According to PBEsol, ordered Sn2CdTe1.5S1.5 [#38] has a unit-cell volume of 632.4 Å³, a number of atoms in the cell of 24 and a volume per atom of 26.35 Å³.
At the r²SCAN level, IrLaBa3O6 [#167] shows a volume of the conventional unit cell (hexagonal axes) of 1111 Å³ and a number of atoms in the cell of 66.
At the r²SCAN level, Ir4SnBa5O18 [#1] shows a unit-cell volume (Z = 1) of 444.6 Å³.
According to PET-OMat-S (machine-learned potential), Cr5Mo3 [#123] has a cell volume of 105.8 Å³, a number of atoms in the cell of 8 and a volume per atom of 13.22 Å³.
According to EAM (force field), tetrataenite (NiFe) has a cell volume V of 22.67 Å³, a number of atoms in the cell of 2 and a volume per atom of 11.33 Å³.
At the MACE-MPA-0 (machine-learned potential) level, YPrH6 [#123] shows a conventional cell volume of 76.32 Å³ and a number of formula units Z of 1.
At the MS0 level, RuIr2 [I4/mmm] shows a cell volume (6 atoms) of 81.73 Å³ and a volume per atom of 13.62 Å³.
At the PET-OMat-S (machine-learned potential) level, Pt2FeCr [#25] (remark: not the ground state) shows a unit cell volume of 53.01 Å³ and a number of atoms in the cell of 4.